Simulation summary

Tl2CrU2S6 (space group C2/m) / hybrid DFT (HSE06) / theoretical Eg (direct): 0.56 eV
Y4ZnS3 (space group R-3m) / DFT (r2SCAN) / bulk modulus B: 84 GPa
amorphous Fe61Co19B15W5 / DFT (r2SCAN) (remark: a learned potential made the glass) / harmonic phonon specific heat at 500 K: 0.423 J g⁻¹ K⁻¹ / harmonic phonon specific heat at 600 K: 0.429 J g⁻¹ K⁻¹
Ca5CuIn4 (space group P4/mmm) / DFT (r2SCAN) (remark: metallic, and in good metals electrons carry most of the heat) / B/G ratio: 1.84 / longitudinal wave velocity: 3.86 km/s / transverse speed of sound: 2.17 km/s / average elastic wave velocity vm: 2.41 km/s / Debye temperature: 239 K / minimal lattice thermal conductivity (k_min): 0.51 W m⁻¹ K⁻¹
amorphous La31Zr31Y20Ta18 oxide / r²SCAN+rVV10 (remark: a learned potential made the glass; this method failed its lab check; its conductivities tend to be low) / 600 K thermal conductivity by the Allen-Feldman (AF) method: 0.911 W m⁻¹ K⁻¹
KZnBr3·2H2O (space group P2_1/c) / hybrid DFT (HSE06) / ε_inf: 2.65 / refractive index: 1.63 / birefringence Δn: 0.050 / reflectance in the transparent region below the gap: 0.057 / electronic contribution to the polarizability: 17.4 Å³ per formula unit
perovskite-type copper(II) tantalate (space group Pmmm), at a temperature of 300 K / DFT (r2SCAN) / median phonon mean free path for heat conduction: 29 nm / median vg of heat-carrying phonons: 3.3 km/s / κ-weighted median phonon relaxation time: 8.2 ps
CuInZrSe3 (space group Cmcm), Cu vacancy, in the growth that favours it most / r²SCAN with HSE06 band edges / defect formation energy of the 0 charge state for EF at the valence band edge: 0.68 eV / defect formation energy of the -1 charge state for EF at the valence band edge: 0.68 eV
MnMo2Se4S2 (space group Cc) / r²SCAN+rVV10 shifted to the HSE06 gap / index of refraction for 589 nm light polarized perpendicular to the bc-plane: 3.28 / n (E ∥ c, λ = 589 nm): 4.70 / RI at 589 nm (along b): 4.85
Ti2N2BrCl (space group Pmm2) / r²SCAN+rVV10 / E_above_hull: 2 meV/atom / cohesive energy of the solid: 5.46 eV atom⁻¹ / crystal density: 3.80 g/cm^3
HfZr2NiIr2Ga3 (space group Amm2) / DFT (r2SCAN) / unsigned quadrupole coupling constant (QCC) of Zr: 27.5 MHz / highest zero-field quadrupole resonance frequency of the Zr nuclei: 8.02 MHz / EFG Vzz (Ni): 3.94 ×10²¹ V/m² / asymmetry parameter of the electric field gradient at Ni: 0.10 / unsigned quadrupole coupling constant (QCC) of Ni: 15.5 MHz / highest zero-field quadrupole resonance frequency of the Ni nuclei: 7.74 MHz
KSb3O4Br2 (space group Amm2) / DFT (r2SCAN) / first-neighbor distance r(Sb–O): 2.10 Å / first-neighbor distance r(K–O): 2.75 Å / first-neighbor distance r(K–Br): 3.18 Å
Sc2Pd3Si5 (space group Ibam) / DFT (r2SCAN) / unscreened free-electron (Drude) plasma energy: 3.30 eV / lowest of the three principal unscreened plasma energies: 2.57 eV / first (lowest) plasmon energy: 17.48 eV / solar energy absorption of an opaque layer: 44 % / daylight transmittance of a 10 nm film: 22 % / hyperbolic bandwidth: 0.00 eV
Pt2AuAl (space group I4/mcm) / DFT (r2SCAN) / theoretical electronic band gap: 0.00 eV
Tc2O2F3 (space group C2/c) / hybrid DFT (HSE06) / maximum magnitude of the atomic-sphere moment μ(Tc): 0.87 μ_B
LuAgSi (space group P-62m) / DFT (r2SCAN) (remark: metallic, and in good metals electrons carry most of the heat) / Wiedemann–Franz estimate of κe at room temperature: 11 W m⁻¹ K⁻¹ / B/G ratio: 1.56 / longitudinal wave velocity: 4.56 km/s / transverse speed of sound: 2.68 km/s / average elastic wave velocity vm: 2.97 km/s / Debye temperature: 332 K / minimal lattice thermal conductivity (k_min): 0.78 W m⁻¹ K⁻¹
LiAgGa2S4 (space group I-42m), (001) in-plane biaxial strain of +2.4%, no out-of-plane cell relaxation / TASK / theoretical lowest direct bandgap: 2.451 eV
aluminium selenite (space group P6_3/m) / DFT (r2SCAN) (remark: without LO-TO splitting) / top zone-centre optical mode: 987 cm⁻¹
amorphous Ge36P11Se53 / r²SCAN+rVV10 (remark: a learned potential made the glass) / average Born effective charge of Ge: 2.22 e / average Born effective charge of P: 0.03 e / average Born effective charge of Se: -1.53 e
GeTa4Te4 (space group Pbam) / r²SCAN+rVV10 / magnetization M: 0.00 μB per atom
Er2Co(SO4)2(TeO3)2 (space group P-1) / r²SCAN+U / hole effective mass mh* at 7° from [100]: 6.0 m_e / hole mass 16° off [11−1]: 12 m_e
Cu2GeSeTe2 (space group Cmc21) / DFT (PBEsol) / V/N: 24.5 A^3/atom
Mg3Te2S (space group Cc) / DFT (r2SCAN) / V/N: 29.6 A^3/atom
ZrTaC2 (space group Fd-3m) / DFT (r2SCAN) / G: 209 GPa / E: 503 GPa
Y3Au2 on β-Ga2O3(100) / r²SCAN with HSE06 band edges (remark: this method failed its lab check) / φBn: 0.09 eV / φBp: 4.10 eV
NaInS2 (01-12) (space group R-3m), S-terminated, with NaIn beneath, from the bulk band edges / hybrid DFT (HSE06) / surface electron affinity χ: 4.41 eV
Sc2NS (space group R-3m) / DFT (PBEsol) / product of resistivity and electron mean free path, averaged over directions: 14.07 10⁻¹⁶ Ω m² / ρ0λ within the basal plane: 11.69 10⁻¹⁶ Ω m² / product of resistivity and electron mean free path along the c direction: 23.79 10⁻¹⁶ Ω m² / νH: 0.213 / longitudinal sound velocity vl (polycrystalline): 8.465 km/s / transverse wave speed cT in a polycrystalline solid: 5.112 km/s
PtTe2 on WTeSe / r²SCAN+rVV10 / interlayer binding energy: 16.0 meV Å⁻² / van der Waals gap: 3.60 Å / interface dipole: -0.0341 eV
TaNi4Al5 (space group P4/mmm), (001) biaxial strain, ε = +1% / hybrid DFT (HSE06) / D(E) averaged from about 0.2 eV below to about 0.2 eV above EF: 0.233 states/eV per atom
NaLiAu2F8 (space group C2/m), (001) in-plane biaxial strain of +3.6%, no out-of-plane cell relaxation / DFT (r2SCAN) / lowest Γ-point phonon frequency excluding acoustic modes (imaginary reported as negative): -88.93 cm⁻¹
Ti4SiC2 (space group P6_3/mmc) / DFT (r2SCAN) / crystal density: 4.43 g/cm^3 / D(EF): 0.488 per eV per atom
Fe2AlSb (space group P4/mmm) / r²SCAN+rVV10 / maximum local moment m_max: 1.88 μ_B / magnetization: 0.00 T / absolute spin polarisation at the Fermi level: 0.00 % / lowest energy among non-FM spin configurations, referenced to FM: -48 meV per magnetic atom